Calculated properties

Compound & Space group & System & Method & Remark & Result & lab value \\
\hline
HoRuSi & Pnma & - & r2SCAN & - & (1/ρ)(dρ/dT) at 300 K 0.37 % per K; volume resistivity at 77 K 11 μΩ-cm; 8 nm wire resistivity at 300 K along the best of three axes 57 μΩ-cm; 300 K current-weighted mean free path of conduction electrons 2.7 nm; Drude scattering time τ at 300 K 7.7 fs; κ$_{el}$ at 300 K from the Wiedemann–Franz relation 10 W m⁻¹ K⁻¹ & - \\
CaZn$_{2}$F$_{6}$ & C2/m & electrons as charge carriers & r2SCAN + spin-orbit coupling & - & absolute Seebeck coefficient S(T = 300 K) at doping level N = 1e+18 cm⁻³ -418 μV K⁻¹; absolute Seebeck coefficient S(T = 300 K) at doping level N = 1e+19 cm⁻³ -226 μV K⁻¹; absolute Seebeck coefficient S(T = 300 K) at doping level N = 1e+20 cm⁻³ -76 μV K⁻¹ & - \\
NdN & P6$_{3}$mc & - & r2SCAN, an upper bound & - & polar well depth 3.7 meV per atom; polarisation switching energy barrier E$_{b}$ 3.7 meV per atom & - \\
Na$_{3}$SbTe$_{3}$ & P2$_{1}$3 & - & r2SCAN+rVV10 & - & average Bader volume of Na 10.5 Å^3; average Bader volume of Sb 31.0 Å^3; average Bader volume of Te 51.3 Å^3 & - \\
monoclinic HfO$_{2}$ & P2$_{1}$/c & yttrium substituting for hafnium paired with carbon substituting for oxygen & HSE06 & - & (+3/+2) level relative to the valence band maximum 2.61 eV; (+3/+2) level's depth below the conduction band minimum 3.08 eV; (+2/0) level relative to the valence band maximum 3.12 eV; (+2/0) level's depth below the conduction band minimum 2.57 eV; (0/-2) level relative to the valence band maximum 3.38 eV; (0/-2) level's depth below the conduction band minimum 2.31 eV & - \\
PdPt2 & I4/mmm & - & r2SCAN & - & elastic tensor component C$_{11}$ 346 GPa; elastic tensor component C$_{12}$ 169 GPa; elastic tensor component C$_{13}$ 201 GPa; elastic tensor component C$_{33}$ 271 GPa; elastic tensor component C$_{44}$ 72.8 GPa; elastic tensor component C$_{66}$ 40.9 GPa & - \\
K$_{3}$VO$_{3}$S & P2$_{1}$/m & interstitial sulfur & r2SCAN with HSE06 band edges & - & (+2/+1) level relative to the valence band maximum 0.59 eV; (+2/+1) level's depth below the conduction band minimum 3.74 eV; (+1/0) level relative to the valence band maximum 0.60 eV; (+1/0) level's depth below the conduction band minimum 3.74 eV; (-1/-2) level relative to the valence band maximum 3.70 eV; (-1/-2) level's depth below the conduction band minimum 0.63 eV & - \\
rutile SnO2 & P42/mnm & Ga on Sn's site next to Ga on Sn's site & HSE06 & the host may rearrange around Ga_Sn–Ga_Sn(+1) & pairing energy for Ga$_{Sn}^{×}$ + Ga$_{Sn}^{•}$ -> (Ga$_{Sn}$-Ga$_{Sn}$)$^{•}$ (positive if bound) 0.27 eV & - \\
Sr$_{2}$CuGa$_{7}$ & P$\bar{4}$m2 & - & r2SCAN & - & mean imaginary part of the interband dielectric function from 800 to 2500 nm 26 & - \\
Ti & P6$_{3}$/mmc & - & r2SCAN & - & absorptive part of the interband relative permittivity at 3 eV 15; absorptive part of the interband relative permittivity at 5 eV 5.0 & - \\
AgZnAlTe$_{3}$ & Cm & - & PBEsol & - & lowest optical-branch frequency at the BZ center (negative for an imaginary mode) 33.87 cm⁻¹ & - \\
TlBaTeBr & R$\bar{3}$m & - & r2SCAN+rVV10 & - & tellurium electric field gradient (V$_{zz}$) -6.23 ×10²¹ V/m²; (V$_{xx}$ − V$_{yy}$)/V$_{zz}$ at the Te site 0.00; bromine electric field gradient (V$_{zz}$) 0.21 ×10²¹ V/m²; (V$_{xx}$ − V$_{yy}$)/V$_{zz}$ at the Br site 0.00; modulus of the bromine nuclear quadrupole coupling e²Qq/h 1.57 MHz; maximum bromine nuclear quadrupole resonance (NQR) frequency 0.784 MHz & - \\
Ga$_{6}$AlBP$_{4}$Sb$_{4}$ & Cm & - & PET-OMAD-S (machine-learned potential) & - & shear modulus (VRH average) 35.02 GPa; modulus of elasticity (Hill average) 89.07 GPa; highest Γ-point phonon frequency of the simulation cell 636.9 cm⁻¹; alloy formation enthalpy from the R3m parent compounds Ga$_{3}$AlP$_{2}$Sb$_{2}$ and Ga$_{3}$BP$_{2}$Sb$_{2}$ 1.628 meV per atom; Poisson's ratio (Hill) 0.272; empirical Vickers hardness estimate 5.287 GPa & - \\
Y$_{3}$Zr$_{2}$N$_{4}$ & P$\bar{3}$m1 & - & r2SCAN+rVV10 & - & bulk modulus 153 GPa & - \\
TiTa$_{5}$Mo$_{6}$ & Immm & - & r2SCAN & - & hyperbolic bandwidth 0.00 eV; mean imaginary part of the interband dielectric function from 800 to 2500 nm 32 & - \\
Mg$_{2}$HgO$_{3}$(10$\bar{1}$0) surface & P$\bar{3}$m1 & - & r2SCAN & perhaps lowered by a distortion & surface energy σ 0.9 J/m^2 & - \\
trigonal tin disulfide (0001) on a cubic ceria(111) substrate & - & - & r2SCAN+rVV10 with HSE06 band edges & - & VBO (SnS$_{2}$ relative to CeO$_{2}$) -0.50 eV; CBO (SnS$_{2}$ relative to CeO$_{2}$) -1.70 eV & - \\
W$_{3}$GaC$_{2}$ & P6$_{3}$/mmc & under 12 GPa & PBEsol & - & atomic volume 12 Å^3/atom & - \\
TmIr$_{3}$B$_{2}$ & P6/mmm & - & r2SCAN & - & reflectivity for light of wavelength 450 nm 47 %; reflectivity for light of wavelength 550 nm 57 %; reflectivity for light of wavelength 633 nm 53 %; reflectivity for light of wavelength 650 nm 52 % & - \\
Co$_{2}$ZrGe$_{4}$O$_{12}$ & P4/nbm & - & r2SCAN+U & - & electron effective mass for density of states calculations 0.47 m0; effective conduction band density of states (300 K) 8.1e+18 cm^-3; energy distance to the next-lowest conduction band with the same spin orientation 0.29 eV; hole eff. mass 2.9 m0; DOS effective mass m*$_{DOS}$ (holes) 2.7 m0; effective density of states for holes at T = 300 K 1.1e+20 cm^-3 & - \\
H3SBr & R3m & +3% uniaxial strain along [1-100], other dimensions held & HSE06+D3 & without LO-TO splitting & ω$_{max}$(Γ) 2255 cm⁻¹ & - \\
Co$_{4}$CdIn$_{3}$ & P4/mmm & - & PET-OMat-S (machine-learned potential) & - & elastic constant C$_{44}$ 76.67 GPa; Poisson's ratio (Hill) 0.314; v$_{L}$ (polycrystal) 4.438 km/s; speed of sound (shear waves, polycrystal) 2.311 km/s; elastic Debye temperature θ$_{D}$ 310.6 K & - \\
Ca2Zn7Al & P-4m2 & - & r2SCAN & metallic, and in good metals electrons carry most of the heat & Pugh ratio (K/G) 2.64; P-wave velocity V$_{P}$ 4.36 km/s; shear sound velocity 2.19 km/s; average speed of sound 2.45 km/s; characteristic Debye temperature Θ 275 K; κ$_{min}$ 0.69 W m⁻¹ K⁻¹ & - \\
ε-InSe & P$\bar{6}$m2 & - & PBEsol+D3(BJ) & - & formation energy per atom -0.5 eV/atom & InSe (phase not stated): formation enthalpy -118 kJ/mol (powder, 298.15 K, uncertainty 13 kJ/mol, auxiliary data not documented, oxygen combustion calorimetry) \\